DFT results

Within LDA, BaBi$_2$Mg (I4/mmm, #139) is found to have a cell volume (Z = 4) of 511.7 Å³ and a volume per atom of 31.98 Å³.
Al$_3$P$_2$Sb (I-4m2, #119) was studied in LDA, where its conventional cell volume (12 atoms) equals 270.8 Å³.
Ag$_3$Mn$_{10}$Pd (P6$_3$/mmc, #194) was studied in PBE, where its cell volume V (Z = 2) equals 463.7 Å³.
CuP$_2$Si (I-42d, #122) was studied in r2SCAN, where its volume of the conventional unit cell equals 283.7 Å³ and its number of formula units Z equals 4.
Within SevenNet-0 (machine-learned potential), rubidium difluoroiodate (RbIO$_2$F$_2$) (Pca2$_1$, #29) is found to have a cell volume V of 482.9 Å³ and a number of atoms in the cell of 24.
RbHg2InSe4 (I222) was studied in AM05, where its unit-cell volume equals 531.1 Å³ and its number of atoms in the cell equals 16.
face-centered cubic platinum was studied in r2SCAN, where its conventional cell volume equals 61.32 Å³ and its number of atoms in the cell equals 4.
Within r2SCAN, TiTaAlC (P-6m2) is found to have a unit cell volume of 112.0 Å³, a number of atoms in the cell of 8 and a volume per atom of 14.00 Å³.
Within r2SCAN, Al$_4$Sr (I4/mmm, #139) is found to have a volume of the unit cell of 222.0 Å³, a number of atoms in the cell of 10 and a volume per atom of 22.20 Å³.
Within PBE+D3(BJ), antifluorite sodium selenide is found to have a volume of the conventional unit cell (12 atoms) of 307.5 Å³.
AgBi$_2$In$_8$ (C2/m, #12) was studied in r2SCAN, where its conventional cell volume equals 606.5 Å³, its number of formula units Z equals 2 and its volume per atom equals 27.57 Å³.
Within rigid-ion Morse (force field), NiO$_6$Ti$_2$Zn (R3, #146) is found to have a unit cell volume (hexagonal axes) of 311.3 Å³ and a number of formula units Z of 3.